First-principles data

DFT (r2SCAN) predicts that NbSb3O8 in Pc has a n(O 2p) per atom summed over filled states of 5.0 and a band center ε_2p − E_VBM of occupied O states of -3.01 eV.
DFT (r2SCAN) predicts that Pt3In2Bi in Cmcm has a n(Bi 6s) per atom summed over filled states of 1.8, a Bi 6s-band center vs. E_F (occupied states) of -11.20 eV, a n(Bi 6p) per atom summed over filled states of 3.0 and a Bi 6p-band center vs. E_F (occupied states) of -3.87 eV.
DFT (r2SCAN) predicts that Ba2Nb6O15(TeO3)2 in C2/m has a n(Ba 5p) per atom summed over filled states of 5.9, a band center ε_5p − E_VBM of occupied Ba states of -10.43 eV, a n(Nb 4d) per atom summed over filled states of 2.5, a band center ε_4d − E_VBM of occupied Nb states of -3.65 eV, a n(Te 5s) per atom summed over filled states of 1.3 and a band center ε_5s − E_VBM of occupied Te states of -7.69 eV.
DFT (r2SCAN) gives NaCoZrSe3 in P21/m a n(Co 3d) per atom summed over filled states of 7.7, a band center ε_3d − E_VBM of occupied Co states of -2.23 eV, a n(Zr 4d) per atom summed over filled states of 2.8, a n(Se 4p) per atom summed over filled states of 4.7 and a band center ε_4p − E_VBM of occupied Se states of -3.25 eV.
DFT (r2SCAN) gives Sc6Sn2CO in Fm-3m a n(C 2p) per atom summed over filled states of 3.5, a C 2p-band center vs. E_F (occupied states) of -3.28 eV, a n(O 2p) per atom summed over filled states of 5.0 and an O 2p-band center vs. E_F (occupied states) of -6.88 eV.
DFT (r2SCAN) predicts that Tb(OH)2Cl in P21/m has a n(Cl 3p) per atom summed over filled states of 5.5 and a band center ε_3p − E_VBM of occupied Cl states of -1.39 eV.
r²SCAN+rVV10 gives C12H12ClNO5 in P21 a n(N 2p) per atom summed over filled states of 3.8, a band center ε_2p − E_VBM of occupied N states of -5.89 eV, a n(Cl 3p) per atom summed over filled states of 5.1 and a band center ε_3p − E_VBM of occupied Cl states of -2.99 eV.
r²SCAN+rVV10 predicts that PbHgBr2 in R-3m has a n(Pb 6s) per atom summed over filled states of 2.0, a band center ε_6s − E_VBM of occupied Pb states of -7.32 eV, a n(Pb 6p) per atom summed over filled states of 1.4, a n(Hg 5d) per atom summed over filled states of 10, a band center ε_5d − E_VBM of occupied Hg states of -4.20 eV and a n(Br 4p) per atom summed over filled states of 5.4.
DFT (r2SCAN) gives V2Ir2Pd in P4/mbm a n(V 3d) per atom summed over filled states of 3.8, a V 3d-band center vs. E_F (occupied states) of -2.45 eV, a n(Ir 5d) per atom summed over filled states of 7.9, an Ir 5d-band center vs. E_F (occupied states) of -3.80 eV, a n(Pd 4d) per atom summed over filled states of 9.3 and a Pd 4d-band center vs. E_F (occupied states) of -2.90 eV.
DFT (r2SCAN) predicts that Hf4NbSn3 in I4/mcm has a n(Sn 5p) per atom summed over filled states of 3.0 and a Sn 5p-band center vs. E_F (occupied states) of -3.19 eV.
r²SCAN+U gives FeAs2O7 in C2 a n(O 2p) per atom summed over filled states of 4.9 and an O 2p-band center vs. E_F (occupied states) of -2.75 eV.
DFT (r2SCAN) gives CaPd3Bi in Imma a n(Pd 4d) per atom summed over filled states of 9.5, a Pd 4d-band center vs. E_F (occupied states) of -2.70 eV, a n(Bi 6s) per atom summed over filled states of 1.7, a Bi 6s-band center vs. E_F (occupied states) of -11.58 eV, a n(Bi 6p) per atom summed over filled states of 3.6 and a Bi 6p-band center vs. E_F (occupied states) of -3.44 eV.
r²SCAN+U gives SrV13O18 in P1 a n(V 3d) per atom summed over filled states of 3.3, a band center ε_3d − E_VBM of occupied V states of -2.46 eV, a n(O 2p) per atom summed over filled states of 5.1 and a band center ε_2p − E_VBM of occupied O states of -5.26 eV.
DFT (r2SCAN) gives SrAg5Ge2 in Immm a n(Ag 4d) per atom summed over filled states of 9.8, an Ag 4d-band center vs. E_F (occupied states) of -4.89 eV, a n(Ge 4s) per atom summed over filled states of 1.6, a Ge 4s-band center vs. E_F (occupied states) of -8.63 eV, a n(Ge 4p) per atom summed over filled states of 3.5 and a Ge 4p-band center vs. E_F (occupied states) of -2.67 eV.
DFT (r2SCAN) predicts that IrSb2 in Pnnm has a n(Ir 5d) per atom summed over filled states of 8.2, an Ir 5d-band center vs. E_F (occupied states) of -2.78 eV, a n(Sb 5s) per atom summed over filled states of 1.7, a Sb 5s-band center vs. E_F (occupied states) of -9.42 eV, a n(Sb 5p) per atom summed over filled states of 3.2 and a Sb 5p-band center vs. E_F (occupied states) of -3.28 eV.
DFT (r2SCAN) gives Pd6AlTe in P4/mmm a n(Pd 4d) per atom summed over filled states of 9.3, a Pd 4d-band center vs. E_F (occupied states) of -2.86 eV, a n(Al 3p) per atom summed over filled states of 1.9, an Al 3p-band center vs. E_F (occupied states) of -4.08 eV, a n(Te 5s) per atom summed over filled states of 1.8 and a Te 5s-band center vs. E_F (occupied states) of -12.43 eV.
DFT (r2SCAN) gives CrPd6Cu in P4/mmm a n(Cr 3d) per atom summed over filled states of 4.8, a Cr 3d-band center vs. E_F (occupied states) of -1.85 eV, a n(Pd 4d) per atom summed over filled states of 9.3, a Pd 4d-band center vs. E_F (occupied states) of -2.73 eV, a n(Cu 3d) per atom summed over filled states of 9.8 and a Cu 3d-band center vs. E_F (occupied states) of -1.98 eV.
DFT (r2SCAN) predicts that La8CoRh2Cu in P2/m has a n(Rh 4d) per atom summed over filled states of 8.3, a Rh 4d-band center vs. E_F (occupied states) of -2.90 eV, a n(Cu 3d) per atom summed over filled states of 9.6 and a Cu 3d-band center vs. E_F (occupied states) of -3.54 eV.
r²SCAN+rVV10 predicts that Lu(ClO4)3·3H2O in P-1 has a n(Lu 5d) per atom summed over filled states of 1.2, a band center ε_5d − E_VBM of occupied Lu states of -4.41 eV, a n(Lu 4f) per atom summed over filled states of 14, a band center ε_4f − E_VBM of occupied Lu states of -1.93 eV, a n(H 1s) per atom summed over filled states of 0.3 and a band center ε_1s − E_VBM of occupied H states of -6.81 eV.
DFT (r2SCAN) predicts that Ni12Cu2Si7 in P-6 has a n(Ni 3d) per atom summed over filled states of 8.9, a Ni 3d-band center vs. E_F (occupied states) of -2.35 eV, a n(Cu 3d) per atom summed over filled states of 9.7, a Cu 3d-band center vs. E_F (occupied states) of -3.46 eV, a n(Si 3p) per atom summed over filled states of 3.1 and a Si 3p-band center vs. E_F (occupied states) of -5.01 eV.
r²SCAN+U+rVV10 predicts that CsMnBr2Cl in P4/mmm has a n(Cs 5p) per atom summed over filled states of 6.0, a band center ε_5p − E_VBM of occupied Cs states of -6.33 eV, a n(Mn 3d) per atom summed over filled states of 5.2, a band center ε_3d − E_VBM of occupied Mn states of -2.82 eV, a n(Br 4p) per atom summed over filled states of 5.7 and a band center ε_4p − E_VBM of occupied Br states of -1.29 eV.
r²SCAN+rVV10 gives RbHgPdCl5 in C2/c a n(Rb 4p) per atom summed over filled states of 6.0, a band center ε_4p − E_VBM of occupied Rb states of -9.45 eV, a n(Hg 5d) per atom summed over filled states of 10, a band center ε_5d − E_VBM of occupied Hg states of -6.00 eV, a n(Pd 4d) per atom summed over filled states of 8.7 and a band center ε_4d − E_VBM of occupied Pd states of -1.77 eV.
DFT (r2SCAN) gives Zr2PdCu3In2 in P-4m2 a n(Zr 4d) per atom summed over filled states of 3.2, a Zr 4d-band center vs. E_F (occupied states) of -2.59 eV, a n(Pd 4d) per atom summed over filled states of 9.2, a Pd 4d-band center vs. E_F (occupied states) of -3.74 eV, a n(Cu 3d) per atom summed over filled states of 9.7 and a Cu 3d-band center vs. E_F (occupied states) of -3.53 eV.
DFT (r2SCAN) predicts that delta-Cu7In3 has a n(Cu 3d) per atom summed over filled states of 9.8, a Cu 3d-band center vs. E_F (occupied states) of -3.22 eV, a n(In 5s) per atom summed over filled states of 1.3, an In 5s-band center vs. E_F (occupied states) of -6.16 eV, a n(In 5p) per atom summed over filled states of 2.6 and an In 5p-band center vs. E_F (occupied states) of -3.71 eV.